Calculated properties

At the r2SCAN+rVV10 level, Fe(111) [Im3̄m] on a Sb₂Te₂Se(0001) [R3̄m] substrate shows a shortest distance across of 2.66 Å and an interface dipole of -0.318 eV.
At the r2SCAN+rVV10 level, C₈H₁₀K₄O₁₃ [C2] shows a distance to the next valence band of 0.00 eV.
According to r2SCAN+rVV10, aluminum monotelluride (AlTe) [R3m] has an elastic constant (C11) of 77.4 GPa, an elastic constant (C12) of 20.5 GPa, an elastic constant (C13) of 8.9 GPa, an elastic constant (C33) of 27.6 GPa, an elastic constant (C44) of 8.6 GPa and an elastic constant (C14) of 2.2 GPa.
In the lab, HgSe (F-43m) shows a formation enthalpy of -0.225 eV/atom (298 K). According to HSE06+D3, HgSe [Pnma] has a formation energy of -0.23 eV/atom.
At the r2SCAN meta-GGA level, PbPt₂O₄ [P1̄] shows a states at the Fermi level of 0.35 per eV per atom.
At the r2SCAN with HSE06 band edges level, lanthanum replacing calcium in Ca₄AsPO [I4mm] (Wyckoff position 2a at (0, 0, 0.35), chemical potentials most favourable to the defect) shows a formation energy with Fermi level at valence band top (charge +1) of -1.30 eV and a formation energy with Fermi level at valence band top (charge 0) of 0.72 eV.
According to DFT (PBEsol), the (11-20) surface of ScS [P63/mmc] (7.2 Å film) has a work function of 3.13 eV.
At the r2SCAN meta-GGA level, V₁₂CrGe₃ [Pmmm] shows a magnetic moment of 0.07 μB/atom.
At the r2SCAN with HSE06 band edges level, manganese replacing zinc in kesterite Ag₂ZnSiSe₄ shows a unpaired electrons (charge 0) of 5.
At the evGW0 from r2SCAN level, Zn2AlO2N [Cmc21] shows a least direct gap by evGW0 of 4.18 eV.
At the r2SCAN meta-GGA level, CaMg₃Ni₈ [R3m] shows a shear modulus of 61.5 GPa, a Young's modulus of 159 GPa, a Poisson ratio of 0.29, a density of 6.02 g/cm³, a hydrostatic bulk modulus of 125 GPa and a universal anisotropy index of 0.18.
According to r2SCAN+rVV10, Ba₂Al [C2/m] has an energy above hull of 41 meV/atom, a cohesive energy of 2.87 eV/atom and a density of 3.56 g/cm³.
At the r2SCAN meta-GGA level, a (001) slab of La₂ZnO₂ [I4/mmm] (remark: on the La side of (001), next to La) shows a barrier to splitting gaseous CH4 in r2SCAN of 0.80 eV, an energy of CH4's fragments side by side in r2SCAN of -0.88 eV and a transition-state energy for splitting CH4 in r2SCAN of 0.80 eV.
According to r2SCAN+rVV10, CdMnIn₄S₈ [P4̄] has a distance to the next valence band of its spin of 0.00 eV.
According to r2SCAN+rVV10, BaSbS2F [P-1] has an elastic constant (C24) of 0.4 GPa, an elastic constant (C25) of 1.2 GPa, an elastic constant (C26) of 0.3 GPa, an elastic constant (C34) of 0.6 GPa, an elastic constant (C35) of 6.2 GPa and an elastic constant (C36) of 0.5 GPa.
At the r2SCAN meta-GGA level, a (103) slab of CaCu₉Sn₄ [I4/mcm] shows a surface energy of 1.01 J/m2.
According to r2SCAN+rVV10, Ba₂BiFeSe₅ [Pnma] has a formation energy of -1.35 eV/atom.
At the r2SCAN+rVV10 level, CsHoZnTe₃ [Cmcm] shows a distance to the next valence band of 0.11 eV.
At the DFT-LDA level, a (101̄0) slab of CeAgPb [P6₃mc] (4.2 Å thick) shows a magnetic moment of 0.33 μB/atom.
According to r2SCAN meta-GGA, BaIrZn₂Al [P4/mmm] has a states at Fermi level with spin-orbit coupling of 0.25 per eV per atom.
At the r2SCAN meta-GGA level, CaAu₂Ga₂ [P4/nmm] shows a resistivity times mean free path along worst axis of 41.8 ×10⁻¹⁶ Ω m².
According to HSE06+D3, an isolated sheet of silicon phosphide (SiP) [R3m] (4-layer) has a surface electron affinity of 4.34 eV.
According to r2SCAN meta-GGA, PtSi₆₄ [P4̄3m] has a formation energy of 0.02 eV/atom.
According to PBEsol+D3, Cs₂MgPbS₄ [I4̄2m] has a lowest optical phonon at the zone centre (negative if imaginary) of 56.66 cm⁻¹.